Computed values

Q: What does PBEsol give for Ba3SrPd4Te4 (C2)?
A: The ΔE_mix vs. I41md BaPdTe and I41md SrPdTe is 4.268 meV atom⁻¹.